Computed values

L10 AuPd by r2SCAN → B0 171 GPa
rhombohedral AlNaSi3As2 [R3m, rhombohedral] by r2SCAN → B0 52 GPa
trigonal GaVGe [P3_112, trigonal] by PET-OMat-S (machine-learned potential) → B0 126 GPa
tetragonal CaNaN4 [P4/mmm, tetragonal] by PBEsol → B0 56 GPa
half-Heusler AlLiSi by r2SCAN → B0 64 GPa
rhombohedral InBiTl2Br6 [R3, rhombohedral] by r²SCAN+rVV10 → B0 11 GPa
rhombohedral NbHf3C4 [R-3m, rhombohedral] by r2SCAN → B0 262 GPa
AgSr2Br5 [C2/c] by PBEsol → B0 33 GPa
tetragonal ZnMgO2 [I-42d, tetragonal] by r2SCAN → B0 137 GPa
cubic FeTa3 [Pm-3n, cubic] by PET-OMat-S (machine-learned potential) → B0 198 GPa
rhombohedral SnCdI6 [R3, rhombohedral] by r²SCAN+rVV10 → B0 14 GPa
cubic Mg2YLa [Fm-3m, cubic] by r2SCAN → B0 38 GPa